Calculated properties

## Ra3Ba5Pb4 (Pm, monoclinic)
r2SCAN+rVV10 results
total magnetic moment per formula unit: 0.00 μB

## Ag2MnGeO4 (Pc, monoclinic)
DFT (r2SCAN) results
remark: another spin order may be lower
magnetic moment: 4.99 μB/formula unit

## fluorite-type CoSi2 (Fm-3m)
DFT-PBE results
magnetic moment: 0.00 μB per formula unit

## MgMn5O9F (P1, triclinic)
r2SCAN+U results
total spin moment: 10.00 μB/formula unit

## FeNi5P (P4/mmm, tetragonal)
DFT (r2SCAN) results
magnetic moment: 0.00 μB/formula unit

## NaZnSb (P4/nmm)
DFT-PBE results
total magnetic moment: 0.00 μB per formula unit

## Pd5Te3 (Ama2, orthorhombic)
r2SCAN+rVV10 results
total magnetization per formula unit: 0.00 Bohr magnetons

## Cu3ZnInSnO6 (C2, monoclinic)
HSEsol results
total magnetic moment per formula unit: 0.00 μB

## HfZr (R-3m, rhombohedral)
r2SCAN+D4 results
total spin moment: 0.00 μB per formula unit

## BaRh2Zn2 (I4/mmm, tetragonal)
DFT (r2SCAN) results
total magnetic moment: 0.00 μB per formula unit

## LiSbCr4O8 (Imm2)
DFT-PBEsol results
total magnetic moment per formula unit: 0.00 μB

## europium(II,III) sulfide (I-43d, cubic)
r2SCANh results
total spin moment per formula unit: 19.00 μB

## FeRuRh2Ir4 (P4/mmm, tetragonal)
DFT (r2SCAN) results
net magnetic moment: 0.00 μB/formula unit

## CrZrCN (P4/mmm)
DFT-PBE results
remark: another spin order may be lower
total magnetic moment: 2.17 μB/formula unit

## SrCa3U2N6 (C2/m, monoclinic)
DFT (r2SCAN) results
total magnetization per formula unit: 0.00 Bohr magnetons

## CsSnCl3 (I23)
r2SCAN+rVV10 results
total magnetic moment per formula unit: 0.00 μB